Simulation summary

Fe3(PO4)2·8H2O (C2/m) / r2SCAN+U+rVV10 / root mean square displacement (RMSD) of P along the crystallographic a axis at 298 K: 0.077 Å / √⟨u_b²⟩ of P at 298 K: 0.091 Å / P c-axis RMS displacement at 298 K: 0.074 Å / root mean square displacement (RMSD) of O along the crystallographic a axis at 298 K: 0.113 Å / √⟨u_b²⟩ of O at 298 K: 0.113 Å / O c-axis RMS displacement at 298 K: 0.104 Å
ZnIn₂TeSe₃ (P1, triclinic) / r2SCAN and r2SCAN+rVV10 (remark: signs depend on the cell's orientation) / EO coefficient r32: 0.57 pm/V / EO coefficient r51: 0.55 pm/V / EO coefficient r23: 0.53 pm/V / EO coefficient r31: -0.37 pm/V / EO coefficient r33: 0.28 pm/V / EO coefficient r11: 0.25 pm/V
Be2Mg2SeTe3 (P-4m2) / PBEsol / atomic volume: 25.7 Å³ per atom
InGa₂Cl₇(001) surface (Pna2₁, orthorhombic), top layer Cl, then Cl, from the bulk band edges / r2SCAN+rVV10 / surface IP: 7.53 eV
LaTaSn (P4/nmm, tetragonal) / r²SCAN / imaginary part of the interband dielectric function at 3 eV: 14 / imaginary part of the interband dielectric function at 5 eV: 8.8
NiPt (Cmcm) / r²SCAN / interband ε_2 averaged over 800–2500 nm: 51
C₈H₂O₄F₄·2H₂O (P2₁/c, monoclinic) / r2SCAN+rVV10 / avg. Bader charge (C): 0.78 e / avg. Bader charge (H): 0.65 e / avg. Bader charge (O): -1.24 e / avg. Bader charge (F): -0.67 e
Sr₈GaGe₂ (C2/m, monoclinic) / r²SCAN / orbital-resolved DOS at E_F for Sr 4d (eV⁻¹ per Sr atom): 0.35 / orbital-resolved DOS at E_F for Ga 4s (eV⁻¹ per Ga atom): 0.024 / orbital-resolved DOS at E_F for Ga 4p (eV⁻¹ per Ga atom): 0.28 / orbital-resolved DOS at E_F for Ge 4s (eV⁻¹ per Ge atom): 0.014 / orbital-resolved DOS at E_F for Ge 4p (eV⁻¹ per Ge atom): 0.11
Ag₂NaTa₃O₉ (P3̄m1, trigonal) / MACE-MPA-0+D3(BJ) (machine-learned potential) / lowest zone-center optical phonon frequency (negative if imaginary): -50.39 cm^-1
HfZrPtCu (Amm2, orthorhombic) / r²SCAN / real relative permittivity (n² − k²) at 633 nm: -4.4 / imaginary part of the dielectric function at 633 nm: 19
C15H9NO6 (P-1) / r2SCAN+rVV10 / principal EFG component V_zz at the N site: -2.33 ×10²¹ V/m² / η of the EFG at N: 0.49 / abs(C_Q) for N: 1.15 MHz / highest N NQR frequency: 1.00 MHz
bixbyite In2O3 (Ia-3), vacancy of In next to interstitial H / HSE06 (remark: the host may rearrange around v_In–H_i(+2)) / M_tot (q = +2): 2 μB